First-principles data

compound; space group; theory; result
HgTe; P42/mnm; DFT-LDA; "volume of the unit cell 284.3 Å³; number of atoms in the cell 8"
BiZnO2Br; P4mm, #99; r2SCAN+rVV10; "volume of the unit cell (5 atoms) 93.85 Å³; volume per atom 18.77 Å³"
WMoGe2Si2; Cmmm, #65; PET-OMAD-S (machine-learned potential); "volume of the unit cell 169.2 Å³; number of formula units Z 2"
Ti2PtAuIn2; P-6m2; BEEF-vdW; "volume of the unit cell 111.3 Å³; number of formula units Z 1"
A15 Nb3Si; Pm-3n, #223; r2SCAN meta-GGA; "volume of the unit cell 134.7 Å³; number of atoms in the cell 8"
V7Pd9; I4/mmm, #139; HISS; "volume of the unit cell 447.2 Å³; number of atoms in the cell 32"
In5Pb3; P4/mmm; r2SCAN meta-GGA; volume of the unit cell (8 atoms) 225.3 Å³
SnGe2Te6; C2/c; r2SCAN meta-GGA; volume of the unit cell (36 atoms) 1227 Å³
Ca2PdAl3; R-3m, #166; TM; "volume of the unit cell (hexagonal axes) 356.3 Å³; number of atoms in the cell 18"
GeSn11; P31m; GFN1-xTB (tight binding); volume of the unit cell (Z = 1) 398.9 Å³
CsAlTe2; C2/c, #15; DFT (PBEsol); "volume of the unit cell 631.7 Å³; number of atoms in the cell 16"
NaAcSe2; R-3m; r2SCAN+rVV10; volume of the unit cell (hexagonal axes, Z = 3) 359.9 Å³